Within LDA, alpha-germanium(II) selenide is found to have a unit-cell volume (8 atoms) of 171.5 Å³.
VNi<sub>8</sub> in I4/mmm, No. 139 was studied in r²SCAN, where its volume of the conventional unit cell equals 191.4 Å³ and its number of atoms in the cell equals 18.
Ta<sub>2</sub>FeCoNi<sub>4</sub> in Cmmm, No. 65 was studied in r2SCAN+rVV10, where its cell volume V (Z = 2) equals 193.0 Å³.
Within r²SCAN, Sc<sub>2</sub>InGaN<sub>4</sub> in P2/m, No. 10 is found to have a unit cell volume of 90.37 Å³, a number of formula units Z of 1 and a volume per atom of 11.30 Å³.
Within PBEsol, Ni<sub>5</sub>CuAl<sub>6</sub> in Cmmm, No. 65 is found to have a conventional cell volume of 285.7 Å³ and a number of formula units Z of 2.
Within r2SCAN+rVV10, Sr<sub>3</sub>Cr<sub>4</sub>P<sub>4</sub> in I4/mmm, No. 139 is found to have a unit cell volume (22 atoms) of 477.2 Å³.
Hf<sub>3</sub>GeO<sub>8</sub> in Pmm2, No. 25 was studied in PBEsol, where its volume of the unit cell equals 128.5 Å³ and its number of formula units Z equals 1.
Within r2SCAN+rVV10, GaSiS in R-3m is found to have a cell volume (hexagonal axes, Z = 6) of 383.8 Å³ and a volume per atom of 21.32 Å³.
Within SevenNet-l3i5 (machine-learned potential), Ca4Ag3AuSb4 in Imm2 is found to have a unit-cell volume (Z = 2) of 627.1 Å³.
Within r2SCAN+rVV10, fluorite-type SnO2 in Fm-3m is found to have a cell volume of 129.1 Å³ and a number of formula units Z of 4.
Within PBEsol, BaPb<sub>2</sub>Te<sub>3</sub> in C2/m, No. 12 is found to have a conventional cell volume of 434.1 Å³ and a number of formula units Z of 2.
Within r²SCAN, LiYW2O8 in P2/c is found to have a cell volume V (24 atoms) of 291.8 Å³.
Within PBEsol, Na<sub>2</sub>OsCl<sub>3</sub>Br<sub>3</sub> in Fmm2, No. 42 is found to have a volume of the conventional unit cell of 984.2 Å³ and a number of formula units Z of 4.
Within r²SCAN, MgBe<sub>2</sub>P<sub>2</sub> in P-3m1, No. 164 is found to have a unit cell volume (5 atoms) of 71.35 Å³ and a volume per atom of 14.27 Å³.
Within vdW-DF3-opt2, β-sodium tetrahydridoborate in P4<sub>2</sub>/nmc, No. 137 is found to have a volume of the conventional unit cell (Z = 2) of 105.7 Å³ and a volume per atom of 8.810 Å³.
Within TM, Zr<sub>3</sub>AlC<sub>2</sub> MAX phase is found to have a cell volume of 189.4 Å³ and a number of formula units Z of 2.